DFT results

formula & symmetry & system & theory & remark & E$_{vac}$ − E$_F$ [eV] \\
\hline
Ca$_2$AuSi$_2$ & Immm, No. 71 & (011) slab & DFT (r2SCAN) & - & 3.11 \\
TmPtP & P-6m2, No. 187 & (10-11) slab, top layer Pt, then Tm & DFT (r2SCAN) & - & 3.90 \\
NbRh$_3$ & P6$_3$/mmc, No. 194 & (10-10) slab & DFT (r2SCAN) & - & 4.79 \\
ordered Hf$_{0.5}$Zr$_{0.5}$Au$_2$ & P4/mmm, No. 123 & (100) slab, top layer a half layer of ZrAu$_2$, then HfAu$_2$ & DFT (r2SCAN) & - & 4.17 \\
PtNiGa & C2/m, No. 12 & (110) slab, 10.2 Å thick & DFT-PBEsol & - & 4.98 \\
(100) AgCu4Tb surface & F-43m & terminated by half a layer of Ag, with 2 Cu beneath & DFT (r2SCAN) & - & 4.27 \\
Nb$_6$AlSb & Pm-3, No. 200 & (111) slab & DFT (r2SCAN) & - & 3.73 \\
ZrMoSi & Pnma, No. 62 & (010) slab, 5.2 Å thick & vdW-DF-C09 & - & 3.60 \\
Mg$_2$IrSi$_2$ & P4/mbm, No. 127 & (100) slab, 15.5 Å thick & hybrid DFT (HSE06) & - & 4.11 \\
Fe2B7 & Pbam & (110) surface, ending in 4 B over 4 B & DFT (r2SCAN) & - & 5.52 \\
Zr$_9$Pt$_{11}$ & I4/m, No. 87 & (100) slab, top layer 2 Pt (out of ZrPt$_3$), then Zr & DFT (r2SCAN) & - & 4.29 \\
FeCu$_8$ & I4/mmm, No. 139 & (001) slab, 7.1 Å thick & DFT-PBEsol & not the ground state & 4.66 \\
Li$_2$Pd & P6/mmm, No. 191 & (30-31) slab & DFT (r2SCAN) & - & 2.87 \\
ZnSnSbAs & R3m & (0001) surface, ending in Zn over As & r2SCAN+rVV10 & - & 3.28 \\
Ca$_5$Pd$_2$Au & I4/mcm, No. 140 & (001) slab, top layer Au, then 2 Ca & DFT (r2SCAN) & - & 3.30 \\
BaZn$_2$ & C2/c, No. 15 & (001) slab, top layer Zn, then Ba & DFT (r2SCAN) & - & 2.68 \\
Pt$_8$Ag & I4/mmm, No. 139 & (100) slab, 20.2 Å thick & DFT (r2SCAN) & - & 5.52 \\
Sc6Te3SeS2 & C2/m & (010) surface, 17.4 Å film & r2SCAN+SOC & - & 3.13 \\
MgHf$_2$Ni$_2$ & - & (100)-oriented film, about 7 Å thick, orientation given in the ordered crystal's axes, with zirconium in place of the outermost hafnium & rev-vdW-DF2 & - & 3.97 \\
BaNbRhAs2 & I-4m2 & (101) surface, ending in As over Nb & DFT (r2SCAN) & - & 4.11 \\
BaMg$_2$Ag$_4$Zn & R-3m, No. 166 & (11-20) slab, 4.6 Å thick & DFT-PBEsol & - & 3.43 \\
Sc$_3$PdPt$_2$In$_3$ & P-62m, No. 189 & (11-21) slab, top layer a half layer of Pd, then 2 Pt & DFT (r2SCAN) & - & 3.97 \\
NiAs-type PtSb & - & (10-10) slab, top layer Sb, then 2 Pt & DFT (r2SCAN) & - & 4.61 \\
PtSn4-type IrSn$_4$ & - & (110) slab, top layer Sn, then Sn and Ir & DFT (r2SCAN) & - & 4.26 \\